Simulation summary

hexagonal cesium cadmium bromide was studied in r2SCAN+rVV10 (remark: without LO-TO splitting), where its ω_max(Γ) equals 187 cm-1.
Cu3Ag [Pmmn, #59] (at the lattice parameters of Cu3In) was studied in GGA-PBEsol, where its average DOS within approximately ±0.2 eV of the Fermi level equals 0.340 states/eV per atom.
CsKNp2O7 [P4/mmm] was studied in r²SCAN, where its CBM effective mass equals 3.20 m_0.
HfV2Ga4 [I4/mmm, #139] was studied in GGA-PBEsol (remark: doubtful), where its electron-phonon resistivity at 300 K equals 40.5 micro-ohm cm.
Hf2MnIr2NiAl2 [P-4m2, #115] was studied in PET-OMat-S (machine-learned potential), where its polycrystalline shear modulus in the Voigt-Reuss-Hill approximation equals 72.07 GPa, its E_VRH equals 191.1 GPa, its C11 equals 287.7 GPa, its C12 equals 118.3 GPa, its C13 equals 143.7 GPa and its C33 equals 260.8 GPa.
Within HSE12s, Ti3MoCuNi [I4/mmm] is found to have a volume of 14.5 Å³ per atom.
BaNpTiO6 [P-31c, #163] was studied in HSE, where its computed minimum vertical gap between the valence and conduction bands equals 3.66 eV.
Cs2Pb2ICl5 [Amm2, #38] was studied in r2SCAN shifted to the HSE06 gap + spin-orbit coupling, where its index of refraction for a-polarized light (589 nm) equals 2.13, its refractive index n_b at 589 nm equals 2.36 and its refractive index at 589 nm for light polarized along c equals 2.06.
Within r2SCAN+rVV10, In3SnBr5 [P2_12_12_1, #19] is found to have a K/G of 2.80, a longitudinal wave velocity of 2.47 km s⁻¹, a transverse elastic wave velocity v_t of 1.22 km s⁻¹, a Debye-averaged speed of sound of 1.36 km s⁻¹, a Debye temperature T_D of 129 K and a minimum phonon thermal conductivity of 0.27 W/m-K.
NaHgAlCl6 [C2, #5] was studied in r2SCAN+rVV10, where its mean Bader charge on sodium atoms equals 0.89 e, its mean Bader charge on mercury atoms equals 0.88 e, its mean Bader charge on aluminum atoms equals 2.46 e and its mean Bader charge on chlorine atoms equals -0.70 e.
Within r2SCAN with HSE06 band edges, I_Te in marcasite-type ruthenium ditelluride [Pnnm, #58] is found to have a number of unpaired spins in charge state +1 of 0.00, a number of unpaired spins in charge state 0 of 1 and a number of unpaired spins in charge state -1 of 0.00.
GdY3Cu2O8 [Amm2, #38] (uniaxial strain ∥ [010]: -2%) was studied in GGA-PBEsol, where its volume equals 12.0 Å³ per atom.